First-principles data

compound & space group & functional & result \\
\hline
monoclinic niobium tungsten molybdenum silicide NbW$_{2}$MoSi$_{8}$ & P2/m & DFT-r2SCAN & unit cell volume 164.2 Å³; number of formula units Z 1 \\
cubic Br$_{4}$GeSr$_{4}$ & P$\bar{4}$3m & DFT-PBEsol & unit-cell volume 357.5 Å³; number of formula units Z 1; volume per atom 39.72 Å³ \\
monoclinic silver cadmium oxide AgCdO$_{2}$ & C2/m & DFT-r2SCAN & unit cell volume (16 atoms) 208.2 Å³ \\
trigonal Li$_{2}$Na$_{2}$Se$_{3}$Te & P3m1 & DFT-PBEsol & unit cell volume 186.0 Å³; number of formula units Z 1 \\
monoclinic ordered NiGe$_{0.125}$Si$_{0.875}$ & Pm & DFT-r2SCAN & unit cell volume (16 atoms) 193.1 Å³ \\
rhombohedral lutetium telluride Lu$_{2}$Te$_{3}$ & R$\bar{3}$c & MACE-MPA-0 (machine-learned potential) & cell volume (hexagonal axes) 1016 Å³; number of atoms in the cell 30 \\
monoclinic titanium molybdenum germanide Ti$_{3}$MoGe$_{8}$ & Pm & DFT-r2SCAN & unit cell volume 198.5 Å³; number of formula units Z 1; volume per atom 16.54 Å³ \\
triclinic Ba$_{2}$Br$_{2}$Ni$_{5}$O$_{10}$ & P$\bar{1}$ & r2SCAN+rVV10 & conventional cell volume (Z = 1) 321.3 Å³ \\